DFT results

| Formula | Method | Remark | S_vib(300 K) [k_B per atom] | Zero point energy E_ZP [meV/atom] |
|---|---|---|---|---|
| amorphous Fe69Si15B11W5 | DFT (r2SCAN) | a learned potential made the glass | 3.15 | 46.1 |
| melt-quenched amorphous Ta-Al-Hf-O (cation ratio Ta:Al:Hf = 36:35:29) | r2SCAN+rVV10 | a learned potential made the glass | 2.19 | 76.5 |
| amorphous Ge38Ga19Se43 | r2SCAN+rVV10 | a learned potential made the glass | 4.57 | 28.1 |
| melt-quenched amorphous germanium-tellurium (32 at.% Ge and 68 at.% Te) | r2SCAN+rVV10 | a learned potential made the glass | 5.70 | 19.9 |